Computed values

compound & space group & system & theory & remark & result \\
\hline
monoclinic CuMg2InSe4 & Cm, #8 & - & r²SCAN + SOC & The undoped crystal's own electrons and holes change the coefficient by 10 μV/K or more up to 10¹⁸ per cm³ at 300 K, up to 10¹⁹ at 600 K and up to 10²⁰ at 900 K, and the second set's often at heavier doping and lower temperature too. Those values, of which some even have their sign reversed, hang on the gap, and on giving electrons and holes the same relaxation time. r2SCAN usually makes a gap too narrow. HSE06 gives these bands a gap of 1.02 eV & undoped conductivity over relaxation time (best conducting, 300 K) 0.022 ×10¹⁸ per Ω m s; undoped conductivity over relaxation time (best conducting, 600 K) 0.63 ×10¹⁸ per Ω m s; undoped conductivity over relaxation time (best conducting, 900 K) 2.2 ×10¹⁸ per Ω m s; undoped conductivity over relaxation time (second, 300 K) 0.017 ×10¹⁸ per Ω m s; undoped conductivity over relaxation time (second, 600 K) 0.51 ×10¹⁸ per Ω m s; undoped conductivity over relaxation time (second, 900 K) 1.8 ×10¹⁸ per Ω m s \\
monoclinic C16H6F4N2O2 & P2_1/c, #14 & under 2 GPa pressure & HSE06+D3(BJ) & without LO-TO splitting & highest zone-center phonon frequency 3489 cm-1 \\